## orthorhombic Cu2La2O5 (Ima2)
DFT-r2SCAN results
unit-cell volume: 472.7 Å³
number of atoms in the cell: 36
volume per atom: 13.13 Å³

## monoclinic HgPb2S5Sn2 (Cm)
DFT-PBEsol results
unit cell volume (Z = 2): 490.7 Å³

## tetragonal Ba2Cu2La2O9Tl (I4/mmm)
DFT-r2SCAN results
unit cell volume: 461.8 Å³
number of formula units Z: 2

## Mn2WSi (P4/mmm)
DFT-r2SCAN results
unit-cell volume (Z = 1): 47.92 Å³

## trigonal ClCuPb4Se4 (P3m1)
HSEsol results
unit-cell volume: 267.9 Å³
number of atoms in the cell: 10
volume per atom: 26.79 Å³

## ZnSe (P42/mnm)
DFT-r2SCAN results
unit cell volume (8 atoms): 191.3 Å³

## zinc blende gallium monoarsenide (F-43m)
PBEsol+D3(BJ) results
conventional cell volume: 180.3 Å³
number of formula units Z: 4

## Ca3NiSi6 (R3m)
DFT-r2SCAN results
cell volume V (hexagonal axes): 614.1 Å³
number of formula units Z: 3

## orthorhombic Mo2N8Re4V3 (Pmn2_1)
DFT-r2SCAN results
volume of the conventional unit cell: 347.5 Å³
number of formula units Z: 2

## tetragonal As2BaLi2 (I4/mmm)
DFT-r2SCAN results
unit cell volume: 220.5 Å³
number of formula units Z: 2

## rhombohedral AuSnTe3 (R3m)
r2SCAN+rVV10 results
cell volume (hexagonal axes, Z = 3): 416.6 Å³

## tetragonal CoNiTi4 (P4/mmm)
DFT-r2SCAN results
unit cell volume: 86.46 Å³
number of formula units Z: 1
volume per atom: 14.41 Å³

## Hg5S3Te2 (I-4m2)
PBEsol+D3(BJ) results
unit-cell volume: 572.0 Å³
number of formula units Z: 2
volume per atom: 28.60 Å³

## monoclinic Al2BInN4 (Cm)
PET-MAD-S 1.6+D3(BJ) (machine-learned potential) results
cell volume: 161.9 Å³
number of formula units Z: 2

## triclinic MnO6SnZn2 (P1)
r2SCAN+U+rVV10 results
unit cell volume (Z = 8): 866.4 Å³
volume per atom: 10.83 Å³

## orthorhombic CuGe2P3 (Imm2)
DFT-r2SCAN results
volume of the unit cell: 229.6 Å³
number of atoms in the cell: 12

## rhombohedral Li7O6Ru (R3)
DFT-r2SCAN results
conventional cell volume (hexagonal axes, Z = 3): 372.1 Å³

## cubic AlCuNiZr (F-43m)
EAM (force field) results
unit-cell volume: 239.8 Å³
number of atoms in the cell: 16

## AlB2-type lutetium diboride (P6/mmm)
DFT-r2SCAN results
cell volume (Z = 1): 33.34 Å³
volume per atom: 11.11 Å³

## orthorhombic AsCuGa2Se2 (Cmc2_1)
MACE-MPA-0 (machine-learned potential) results
conventional cell volume (24 atoms): 555.2 Å³
volume per atom: 23.13 Å³

## orthorhombic rubidium tetrachlorocuprate(II) (Cmce)
revPBE+D3 results
unit cell volume (Z = 4): 803.9 Å³

## Sc3Ga5N8 (I-4m2)
MACE-MPA-0+D3(BJ) (machine-learned potential) results
cell volume: 397.7 Å³
number of formula units Z: 2
volume per atom: 12.43 Å³

## B1 yttrium(III) nitride
DFT-PBEsol results
cell volume: 114.4 Å³
number of atoms in the cell: 8

## tetragonal Al3Ni4 (I4/mmm)
DFT-r2SCAN results
unit-cell volume: 166.0 Å³
number of formula units Z: 2

## Li3Al2 (R-3m)
BEEF-vdW results
volume of the conventional unit cell (hexagonal axes): 238.9 Å³
number of formula units Z: 3

## cubic Rh5S8Zn (F-43m)
DFT-r2SCAN results
conventional cell volume: 976.6 Å³
number of formula units Z: 4

## orthorhombic LaRh (Cmcm)
DFT-r2SCAN results
volume of the conventional unit cell (Z = 4): 189.0 Å³

## tetragonal lead sulphide (I4/mmm)
DFT-PBEsol results
cell volume: 102.5 Å³
number of formula units Z: 2
volume per atom: 25.62 Å³

## orthorhombic ordered Ta0.5Nb0.5P (Pmm2)
PET-OMat-S (machine-learned potential) results
unit cell volume (4 atoms): 64.27 Å³

## monoclinic Mg3Na4O10Sb2 (C2)
DFT-r2SCAN results
cell volume V: 444.2 Å³
number of atoms in the cell: 38

## WHfS2Te2 (P-3m1)
r2SCAN+D3(BJ) results
unit cell volume (12 atoms): 266.8 Å³

## Ta2W4Nb (R-3m)
DFT-PBEsol results
cell volume (hexagonal axes, Z = 3): 343.6 Å³